Computed values

Ca$_{2}$SnTe$_{3}$ (Immm, no. 71)
functional: r²SCAN+rVV10
highest phonon frequency: 208 cm-1
highest longitudinal phonon frequency at gamma: 208 cm-1
mean phonon frequency: 108 cm-1
Debye temperature of the mean phonon frequency: 208 K
widest phonon gap: 24 cm-1
zero point energy: 20.1 meV/atom